Simulation summary

With r2SCAN+rVV10, we obtain for ordered Hg₂GaTe₃I₀.₅Br₀.₅ (Cm) a shear modulus of 11 GPa and a Young's modulus of 28 GPa.
Calculations on SrAuIn₄ (Cmcm) with r2SCAN yield an elastic constant (C44) of 19.5 GPa, an elastic constant (C55) of 36.1 GPa and an elastic constant (C66) of 17.1 GPa.